First-principles data

Au2 Ho1 In1 (space group Fm-3m, #225) by DFT-r2SCAN => phonon energy at which the cumulative resistivity at 77 K reaches 50% of its total 4.9 meV
ThCr2Si2-type BaRu2As2 by DFT-r2SCAN => phonon energy at which the cumulative resistivity at 77 K reaches 50% of its total 11 meV
S2 Sc3 Si1 (space group Immm, #71) by DFT-r2SCAN => phonon energy at which the cumulative resistivity at 77 K reaches 50% of its total 21 meV
Mg1 Nb3 S6 (space group P6322, #182) by DFT-r2SCAN => phonon energy at which the cumulative resistivity at 77 K reaches 50% of its total 18 meV
Pt1 Si1 Sn1 (space group R-3m, #166) by DFT-r2SCAN => phonon energy at which the cumulative resistivity at 77 K reaches 50% of its total 7.0 meV
Ga1 Ni2 Sc1 (space group Fm-3m, #225) by DFT-r2SCAN => phonon energy at which the cumulative resistivity at 77 K reaches 50% of its total 9.9 meV
B2 C1 Ni2 Pr1 (space group I4/mmm, #139) by DFT-r2SCAN => phonon energy at which the cumulative resistivity at 77 K reaches 50% of its total 16 meV
TiIrGa (space group P-62m) by PBEsol + spin-orbit coupling => phonon energy at which the cumulative resistivity at 77 K reaches 50% of its total 14 meV
SrYSn6 (space group P4/mmm) by PBEsol + spin-orbit coupling => phonon energy at which the cumulative resistivity at 77 K reaches 50% of its total 7.9 meV
YNi4Si (space group Cmmm) by DFT-r2SCAN => phonon energy at which the cumulative resistivity at 77 K reaches 50% of its total 18 meV
ordered TiGe1.5Si0.5 (space group Pmma, #51) by DFT-r2SCAN => phonon energy at which the cumulative resistivity at 77 K reaches 50% of its total 19 meV
D8m Mo5Si3 by DFT-r2SCAN => phonon energy at which the cumulative resistivity at 77 K reaches 50% of its total 20 meV
N4 Nb1 Ti3 (space group Pm-3m, #221) by DFT-r2SCAN => phonon energy at which the cumulative resistivity at 77 K reaches 50% of its total 17 meV